{"compound": "NaCu4S4", "space_group": "P-3m1", "method": "r2SCAN", "ΔE_hull [meV atom⁻¹]": 8, "crystal binding energy relative to isolated atoms [eV per atom]": 3.64, "total DOS at the Fermi energy [per eV per atom]": 0.24, "γ_bare [mJ/(mol K²)]": 5.22, "density [g cm⁻³]": 4.46}
{"compound": "hexagonal MnTiB4", "space_group": "P6/mmm", "method": "r2SCAN", "ΔE_hull [meV atom⁻¹]": 2, "crystal binding energy relative to isolated atoms [eV per atom]": 6.17, "total DOS at the Fermi energy [per eV per atom]": 0.13, "γ_bare [mJ/(mol K²)]": 1.80, "density [g cm⁻³]": 4.96}
{"compound": "AgGeSeS2", "space_group": "C2/m", "method": "r2SCAN+rVV10", "ΔE_hull [meV atom⁻¹]": 86, "crystal binding energy relative to isolated atoms [eV per atom]": 3.42, "total DOS at the Fermi energy [per eV per atom]": 0.48, "γ_bare [mJ/(mol K²)]": 5.70, "density [g cm⁻³]": 4.65}
{"compound": "Ti4CSe5", "space_group": "C2/m", "method": "r2SCAN", "ΔE_hull [meV atom⁻¹]": 74, "crystal binding energy relative to isolated atoms [eV per atom]": 5.10, "total DOS at the Fermi energy [per eV per atom]": 0.47, "γ_bare [mJ/(mol K²)]": 11.2, "density [g cm⁻³]": 5.38}
{"compound": "orthorhombic GaAg2", "space_group": "Cmc2_1", "method": "r2SCAN", "ΔE_hull [meV atom⁻¹]": 7, "crystal binding energy relative to isolated atoms [eV per atom]": 2.86, "total DOS at the Fermi energy [per eV per atom]": 0.24, "γ_bare [mJ/(mol K²)]": 1.68, "density [g cm⁻³]": 9.33}
{"compound": "tetragonal In4AuBa5", "space_group": "P4/mmm", "method": "r2SCAN", "ΔE_hull [meV atom⁻¹]": 63, "crystal binding energy relative to isolated atoms [eV per atom]": 2.88, "total DOS at the Fermi energy [per eV per atom]": 0.68, "γ_bare [mJ/(mol K²)]": 16.1, "density [g cm⁻³]": 6.00, "formation energy with SOC [eV per atom]": -0.559}
{"compound": "TaNb12In3", "space_group": "Pmmm", "method": "r2SCAN", "ΔE_hull [meV atom⁻¹]": 4, "crystal binding energy relative to isolated atoms [eV per atom]": 5.84, "total DOS at the Fermi energy [per eV per atom]": 1.08, "γ_bare [mJ/(mol K²)]": 40.6, "density [g cm⁻³]": 9.15, "formation energy with SOC [eV per atom]": -0.074}
{"compound": "tetragonal GaAu2Ca3", "space_group": "P4/mmm", "method": "r2SCAN", "ΔE_hull [meV atom⁻¹]": 51, "crystal binding energy relative to isolated atoms [eV per atom]": 3.35, "total DOS at the Fermi energy [per eV per atom]": 0.59, "γ_bare [mJ/(mol K²)]": 8.34, "density [g cm⁻³]": 6.79, "formation energy with SOC [eV per atom]": -0.698}
{"compound": "monoclinic Rh3CaP2", "space_group": "C2/m", "method": "r2SCAN", "ΔE_hull [meV atom⁻¹]": 42, "crystal binding energy relative to isolated atoms [eV per atom]": 5.20, "total DOS at the Fermi energy [per eV per atom]": 0.34, "γ_bare [mJ/(mol K²)]": 4.74, "density [g cm⁻³]": 7.37}
{"compound": "orthorhombic Sn3Nb12Te", "space_group": "Pmmm", "method": "r2SCAN", "ΔE_hull [meV atom⁻¹]": 1, "crystal binding energy relative to isolated atoms [eV per atom]": 5.83, "total DOS at the Fermi energy [per eV per atom]": 1.05, "γ_bare [mJ/(mol K²)]": 39.7, "density [g cm⁻³]": 8.94, "formation energy with SOC [eV per atom]": -0.249}
{"compound": "trigonal BiZrHfSb", "space_group": "P-3m1", "method": "r2SCAN+rVV10", "ΔE_hull [meV atom⁻¹]": 72, "crystal binding energy relative to isolated atoms [eV per atom]": 5.01, "total DOS at the Fermi energy [per eV per atom]": 0.35, "γ_bare [mJ/(mol K²)]": 3.32, "density [g cm⁻³]": 9.92, "formation energy with SOC [eV per atom]": -0.502}
{"compound": "orthorhombic Co2ScGeC", "space_group": "Cmcm", "method": "r2SCAN", "ΔE_hull [meV atom⁻¹]": 20, "crystal binding energy relative to isolated atoms [eV per atom]": 5.39, "total DOS at the Fermi energy [per eV per atom]": 0.32, "γ_bare [mJ/(mol K²)]": 3.80, "density [g cm⁻³]": 6.59}